Computed values

When LaPaS3 (Pnma) is calculated with r2SCAN, the energy above the convex hull is 22 meV atom⁻¹, the cohesive energy is 6.04 eV/atom, the N(E_F) is 0.13 per eV per atom, the bare electronic specific heat coefficient γ is 1.50 mJ/(mol K²), the volumetric mass density is 6.48 g/cc and the ΔH_f (incl. SOC) is -2.200 eV/atom. When La5BiTe4 (I4/mmm) is calculated with r2SCAN+rVV10, the energy above the convex hull is 3 meV atom⁻¹, the cohesive energy is 5.11 eV/atom, the N(E_F) is 0.61 per eV per atom, the bare electronic specific heat coefficient γ is 14.5 mJ/(mol K²), the volumetric mass density is 6.86 g/cc and the ΔH_f (incl. SOC) is -1.733 eV/atom.